According to r2SCAN+rVV10 with HSE06 band edges, a native Ge interstitial in PdGeO4 [C2/m, monoclinic] (remark: further charges may be stable) has an emission bandwidth at 300 K for hole capture by a center of charge +3 of 0.45 eV.

At the r2SCAN+rVV10 with HSE06 band edges level, a S-on-O substitution in ε-MoO3 (Wyckoff 2e, x = 0.6, y = 0.25, z = 0.18) shows an emission FWHM at 300 K for electron capture in charge state +4 of 0.28 eV.

At the r2SCAN+rVV10 with HSE06 band edges level, antisite As on the Al sublattice in chalcopyrite In0.5Al0.5As shows an emission bandwidth at 300 K for hole capture by a center of charge 0 of 0.20 eV.

According to HSE, Li at an interstitial site in monoclinic HfO2 [P2_1/c, monoclinic] (remark: further charges may be stable) has an emission bandwidth at 300 K for hole capture by a center of charge 0 of 0.61 eV.

At the r2SCAN with HSE06 band edges level, Mg on La's site in La3ONS2 [C2/m] (site 4i at 0.2 0 0.67) shows an emission FWHM at 300 K for electron capture in charge state 0 of 0.47 eV.

At the r2SCAN with HSE06 band edges level, a N-on-O substitution in Zn2As2O7 [C2/c, monoclinic] (on the 8f position with (x, y, z) = (0.13, 0.5, 0.77)) shows an emission FWHM at 300 K for electron capture in charge state 0 of 0.63 eV.

According to r2SCAN+rVV10 with HSE06 band edges, N on S's site in Sr4Se3S [P4/mmm] has an emission FWHM at 300 K for electron capture in charge state 0 of 0.47 eV.

According to r2SCAN with HSE06 band edges, a N-on-O substitution in Ca3TeO6 [P2_1/c, monoclinic] (Wyckoff 4e, x = 0.17, y = 0.18, z = 0.45) has an emission FWHM at 300 K for electron capture in charge state 0 of 0.70 eV.

According to r2SCAN with HSE06 band edges, Fe at an interstitial site in α-Al2O3 (remark: further charges may be stable) has an emission FWHM at 300 K for electron capture in charge state +3 of 0.77 eV.

At the r2SCAN with HSE06 band edges level, a N-on-O substitution in α-quartz-type AlPO4 (Wyckoff 6c, x = 0.16, y = 0.74, z = 0.78) shows an emission FWHM at 300 K for electron capture in charge state 0 of 0.87 eV.

According to HSE, an O-on-P substitution in beta-ZnP2 [P2_1/c, monoclinic] (Wyckoff 4e, x = 0.08, y = 0.74, z = 0.89) has an emission bandwidth at 300 K for hole capture by a center of charge -1 of 0.34 eV.

According to r2SCAN with HSE06 band edges, F vacancy in Sr5CaAl2O8F2 [Fmm2] has an emission bandwidth at 300 K for hole capture by a center of charge 0 of 0.63 eV.

According to r2SCAN with HSE06 band edges, Mg on Sc's site in Sr2ScGaS5 [Cmc21] has an emission FWHM at 300 K for electron capture in charge state 0 of 0.44 eV.

According to r2SCAN with HSE06 band edges, Al on Zn's site in BiZn2VO6 [P-1] (site 2i at 0.28 0.91 0.59) (remark: further charges may be stable) has an emission bandwidth at 300 K for hole capture by a center of charge 0 of 0.61 eV.

According to r2SCAN+rVV10 with HSE06 band edges, an O-on-Sb substitution in ordered In0.25Al0.75Sb [P-43m, cubic] has an emission FWHM at 300 K for electron capture in charge state +1 of 0.35 eV.

At the r2SCAN with HSE06 band edges level, interstitial Mg in MgSe2O5 [Pbcn] (remark: further charges may be stable) shows an emission FWHM at 300 K for electron capture in charge state +1 of 0.70 eV.

At the r2SCAN+rVV10 with HSE06 band edges level, a Ni-on-Zn substitution in ordered ZnTe0.5Se0.5 [P-4m2, tetragonal] shows an emission bandwidth at 300 K for hole capture by a center of charge -1 of 0.22 eV.

According to r2SCAN with HSE06 band edges, a N-on-O substitution in orthorhombic perovskite SrZrO3 [Pnma, orthorhombic] (Wyckoff position 8d at (0.21, 0.54, 0.71)) (remark: further charges may be stable) has an emission FWHM at 300 K for electron capture in charge state 0 of 0.69 eV.

According to r2SCAN with HSE06 band edges, a native O interstitial in La2WO6 [Pmn2_1, orthorhombic] (remark: further charges may be stable) has an emission FWHM at 300 K for electron capture in charge state -1 of 0.78 eV.

At the r2SCAN with HSE06 band edges level, an O vacancy defect in Ca6HfO8 [Fm-3m, cubic] (Wyckoff 24e, x = 0.22, y = 0, z = 0) (remark: further charges may be stable) shows an emission FWHM at 300 K for electron capture in charge state +2 of 0.61 eV.

According to r2SCAN with HSE06 band edges, Sm on Ca's site in CaInF5 [C2/c] has an emission bandwidth at 300 K for hole capture by a center of charge 0 of 0.90 eV.

According to r2SCAN with HSE06 band edges, a Nb-on-Ti substitution in normal spinel Mg2TiO4 [Fd-3m, cubic] has an emission bandwidth at 300 K for hole capture by a center of charge 0 of 0.80 eV.

At the r2SCAN with HSE06 band edges level, a Cl-on-O substitution in monoclinic RbTaO3 (crystallographic site 4i, (x, y, z) = (0.33, 0, 0.91)) shows an emission bandwidth at 300 K for hole capture by a center of charge 0 of 0.70 eV.

At the r2SCAN+rVV10 with HSE06 band edges level, interstitial Te in Mg3CdTe4 [P-4m2] shows an emission FWHM at 300 K for electron capture in charge state +1 of 0.26 eV.